Simulation summary

According to r2SCAN, Nb3V4W2 (P-3m1) has a net magnetic moment of 0.00 μB/atom.

At the r2SCAN level, a (011) slab of Pt2ScSn2V (Pmn21, orthorhombic) (outermost layer Sc, subsurface Pt, from the bulk band edges) shows a surface electron affinity of 3.30 eV.

At the r2SCAN+rVV10 level, Zn4PF5 (I4/mcm) shows a density of 5.18 g/cm³, an energy above competing phases of 175 meV/atom, a cohesive energy of 3.32 eV/atom and a states at Fermi level of 0.06 per eV per atom.

At the HSE06 level, SiAsCl (R3m) shows a calculated band gap of 2.67 eV.